First-principles data

According to PET-OMat-S (machine-learned potential), Al4CdAs4Se [R3m, #160] has a cell volume (hexagonal axes, 30 atoms) of 737.5 Å³ and a volume per atom of 24.58 Å³.
According to r²SCAN+rVV10, Cd5SbTe4 [I-4m2, #119] has a cell volume (20 atoms) of 687.8 Å³ and a volume per atom of 34.39 Å³.
At the r²SCAN level, ordered Al0.75Ga0.25Sb0.25As0.75 [R3m, #160] shows a cell volume (hexagonal axes, 24 atoms) of 585.7 Å³ and a volume per atom of 24.40 Å³.
At the SevenNet-0 (machine-learned potential) level, GaZn3Ir2Fe4Ru2Ti4 [Fmm2, #42] shows a cell volume (Z = 4) of 869.4 Å³.
According to PBEsol, SnMgCu2STe3 [Cm, #8] has a cell volume of 428.6 Å³, a number of formula units Z of 2 and a volume per atom of 26.78 Å³.
At the MACE-MPA-0 (machine-learned potential) level, the Ti-In-Ag-Al compound Ti2In2AgAl3 [Pmmm, #47] shows a cell volume of 140.4 Å³ and a number of formula units Z of 1.
At the MACE-MPA-0 (machine-learned potential) level, Sn4C3O [R-3m, #166] shows a cell volume (hexagonal axes, 24 atoms) of 335.4 Å³ and a volume per atom of 13.98 Å³.
According to HSE06, ordered Hg0.5Zn0.5F2 [Cmmm, #65] has a cell volume of 170.9 Å³ and a number of atoms in the cell of 12.
At the PET-OMat-S (machine-learned potential) level, the mercury zinc telluride Hg3Zn2Te5 [Cm, #8] shows a cell volume of 675.2 Å³ and a number of formula units Z of 2.
According to vdW-DF2, AlGa6Sb3As4 [Imm2, #44] has a cell volume of 804.4 Å³, a number of formula units Z of 2 and a volume per atom of 28.73 Å³.
According to PET-OMAD-S (machine-learned potential), SnHgS2 [R3m] has a cell volume (hexagonal axes) of 304.0 Å³ and a number of atoms in the cell of 12.
According to r²SCAN, Dy9Pr6H4O15F11 [Amm2, #38] has a cell volume of 1138 Å³ and a number of formula units Z of 2.